1. C16H14N4O3S in P-1, triclinic: hybrid DFT (HSE06) computed band-gap energy 2.35 eV
2. Rh6Zn5Sn in Cmmm, orthorhombic: hybrid DFT (HSE06) computed band-gap energy 0.00 eV
3. Rb2AgVS4 in Fddd, orthorhombic, on the r2SCAN+rVV10 structure: evGW0 computed band-gap energy 3.25 eV
4. LiPuSnCl6 in P-31c, trigonal: hybrid DFT (HSE06) computed band-gap energy 3.30 eV
5. SrCuO6I in P312, +0.75% uniaxial strain along [1-100]: PBEsol+DMFT computed band-gap energy 2.37 eV
6. YRe2SiC in Cmcm, orthorhombic: DFT (r2SCAN) computed band-gap energy 0.00 eV
7. La2SiCl2 in R-3m: r2SCAN+rVV10 computed band-gap energy 0.46 eV
8. NaHS in P2_1/m, monoclinic, on the lattice of NaHSe: DD-PBE0 computed band-gap energy 5.31 eV
9. Ta5Nb5Si6 in Cm, monoclinic: DFT (r2SCAN) computed band-gap energy 0.00 eV
10. Na2AgBiBr6 in R3, rhombohedral: hybrid DFT (HSE06) computed band-gap energy 3.27 eV
11. MnPtCuGa in F-43m, cubic: DFT (r2SCAN) computed band-gap energy 0.00 eV
12. Nb3S5 in P1, triclinic: DFT (PBEsol) computed band-gap energy 0.00 eV
13. NdZr3Ta2 in Cmcm: DFT (r2SCAN) (remark: 4f levels left out) computed band-gap energy 0.00 eV
14. Hf5In3 in Cmmm, orthorhombic: DFT (r2SCAN) computed band-gap energy 0.00 eV
15. GaAlN2 in I-42d, tetragonal: DFT (PBEsol) computed band-gap energy 2.85 eV
16. Sr8Bi4OF2 in I4/mmm, tetragonal: hybrid DFT (HSE06) computed band-gap energy 1.44 eV